Calculations on HgIn2Se4 (I-4) with r2SCAN+rVV10 yield a net moment of 0.00 μB per atom. With r2SCAN+rVV10, we obtain for Sc2NiSi (Fm-3m) a net moment of 0.00 μB per atom. Calculations on VHf2S2Se4 (C2) (lattice parameters set to SnHf2S2Se4 values) with r2SCAN+rVV10 yield a net moment of 0.12 μB per atom. With r2SCAN, we obtain for ThGe3 (Pm-3m) a net moment of 0.00 μB per atom. With r2SCAN, we obtain for Fe4Al2O9 (P-3c1) a net moment of 0.00 μB per atom. With LDA, we obtain for GdNb2Al4 (I4/mmm) a net moment of 1.03 μB per atom. With r2SCAN, we obtain for TiNb2Cu (P4/nmm) a net moment of 0.00 μB per atom. With r2SCAN, we obtain for Y4Co3C5 (C2/m) a net moment of 0.08 μB per atom.